Calculated properties

Crystal & Symmetry & Case & Method & Result \\
\hline
trigonal WNb2S4Se2 & P3m1 & (0001) in-plane biaxial strain of +4.5% & r²SCAN+D3(BJ) & strain component in the direction normal to (0001) -1.421 % \\
film of ZrSi2 on Si(110), with O segregated at the interface & - & - & r²SCAN & interfacial energy γ -0.10 J/m2 \\
monoclinic Mn(NH3)2I2 & C2/m & - & r²SCAN+U+rVV10 & Mn 3d electron count per atom (filled states) 5.2; DOS-weighted average of E − E_VBM over occupied Mn 3d states -3.35 eV; N 2p electron count per atom (filled states) 4.4; DOS-weighted average of E − E_VBM over occupied N 2p states -6.27 eV; H 1s electron count per atom (filled states) 0.5; DOS-weighted average of E − E_VBM over occupied H 1s states -7.47 eV \\
tetragonal TiPtCu2 & P4/mmm & - & GGA-PBEsol & lowest optical phonon frequency at Γ (imaginary shown as negative) 113.6 cm^-1 \\
trigonal YSc2N3 & P-3m1 & - & r²SCAN & rms thermal displacement of Y atoms parallel to c at 298 K 0.058 angstrom; rms vibrational amplitude of yttrium in a direction perpendicular to c at 298 K 0.052 angstrom; rms thermal displacement of Sc atoms parallel to c at 298 K 0.058 angstrom; rms vibrational amplitude of scandium in a direction perpendicular to c at 298 K 0.062 angstrom; rms thermal displacement of N atoms parallel to c at 298 K 0.065 angstrom; rms vibrational amplitude of nitrogen in a direction perpendicular to c at 298 K 0.065 angstrom \\
Ca2Au4In3 & Cmce & - & r²SCAN & shortest Au–In distance 2.72 angstrom; shortest Ca–Au distance 3.14 angstrom \\
Mo8C3P & P422 & - & r²SCAN+rVV10 & V/N 12.3 Å³/atom \\
trigonal CsNaThCl6 & P-31c & - & r²SCAN+rVV10 & zz component of the Cs electric-field-gradient tensor in its principal axis system -2.20 ×10²¹ V/m²; Cs quadrupolar asymmetry parameter ηQ 0.00; magnitude of CQ(Cs) 0.182 MHz; position of the highest-frequency peak in the cesium NQR spectrum 0.039 MHz; zz component of the Na electric-field-gradient tensor in its principal axis system 0.00 ×10²¹ V/m²; zz component of the Th electric-field-gradient tensor in its principal axis system -1.73 ×10²¹ V/m² \\
W(110) in contact with AlN(11−20) & - & - & r²SCAN+rVV10 & interfacial spacing d 2.03 angstrom \\
monoclinic TiIrF5 & Cm & - & r²SCAN+U & enthalpy of formation -2.62 eV/atom \\
Bi4GeTe7 & P-3m1 & - & r²SCAN+rVV10 & Bi 6s electron count per atom (filled states) 2.0; DOS-weighted average of E − E_VBM over occupied Bi 6s states -10.91 eV; Bi 6p electron count per atom (filled states) 2.6; Ge 4s electron count per atom (filled states) 1.9; DOS-weighted average of E − E_VBM over occupied Ge 4s states -7.17 eV; Ge 4p electron count per atom (filled states) 2.1 \\
orthorhombic ordered W0.75Mo1.25Ta & Imm2 & - & AM05 & D(E) averaged from about 0.4 eV below to about 0.4 eV above EF 0.513 states/eV per atom \\
hexagonal SrZnOTe & P6_3mc & hole carriers & r²SCAN with spin–orbit coupling & largest ratio of power factor to scattering time at 300 K 5.6 ×10¹⁰ W/(m K² s); largest ratio of power factor to scattering time at 600 K 12 ×10¹⁰ W/(m K² s); largest ratio of power factor to scattering time at 900 K 19 ×10¹⁰ W/(m K² s) \\
CaPdAu & Imma & - & r²SCAN & imaginary part of the interband dielectric function at 3 eV 7.4; imaginary part of the interband dielectric function at 5 eV 4.2 \\
tetragonal ScRhPtIn & I-4m2 & - & PET-OMat-S (machine-learned potential) & C44 79.31 GPa; ν_VRH 0.312; longitudinal wave speed cL in a polycrystal 4.566 km s⁻¹; transverse sound velocity vt of the polycrystalline aggregate 2.385 km s⁻¹; elastic-constant Debye temperature TD 307.4 K \\
hexagonal Mg6CdIn & P-6m2 & - & r²SCAN & resistivity × MFP, worst axis 14.1 ×10⁻¹⁶ Ω m² \\